First-principles data

Compound, Space group, System, Method, Remark, Result
dinickel boride, Fddd, -, r2SCAN, -, "real relative permittivity (n² − k²) at 633 nm -3.1; optical dielectric constant (imaginary part, 633 nm) 20"
TiGeSi, C2/m, -, HSE06, doubtful: it includes the strain energy of another functional's geometry, formation enthalpy -0.3 eV atom⁻¹
ZrPd14Au, P4/mmm, -, r2SCAN, -, V_zz at the Zr nucleus -2.60 ×10²¹ V/m²; EFG asymmetry parameter η at the Zr site 0.00; magnitude of the Zr quadrupole coupling constant 11.1 MHz; highest nuclear quadrupole resonance frequency of zirconium 3.33 MHz
Nb5Mo5Si6, P1, -, HSE12s, -, density of electronic states g(E) within roughly 0.4 eV on either side of the Fermi level 0.458 states/eV per atom
HP-clinoenstatite magnesium metasilicate, -, "Si antisite on the Mg site (SiMg), Wyckoff 4e, x = 0, y = 0.1, z = 0.25", r2SCAN with HSE06 band edges, further charges may be stable, ZPL energy for hole capture by the 0 charge state 4.72 eV; Franck–Condon relaxation energy on hole trapping by the 0 charge state 1.74 eV; average vibrational quantum for hole capture by a center of charge 0 73 meV; lower limit on the Huang–Rhys factor for hole capture by a center of charge 0 23.7; classical barrier for nonradiative hole capture in charge state 0 1.28 eV; luminescence band maximum for radiative capture of a hole by the defect with charge 0 2.98 eV
C9H11Cu2N15, P-1, -, r2SCAN+rVV10 shifted to the HSE06 gap, -, long-wavelength limit of the optical refractive index n_∞ 1.82; ion-clamped dielectric constant 3.30; refractive index at 589 nm 1.87; long-wavelength Δn 0.320; birefringence at 589 nm 0.361; Abbe number (ν_d) 17
GdY(PO4)2, I-4m2, -, HSE06, -, computed band gap 7.8 eV
GeOF2, Pnna, -, r2SCAN+rVV10, -, magnitude of the O quadrupole coupling constant 7.36 MHz; highest nuclear quadrupole resonance frequency of oxygen 1.99 MHz; V_zz at the F nucleus 17.3 ×10²¹ V/m²; EFG asymmetry parameter η at the F site 0.06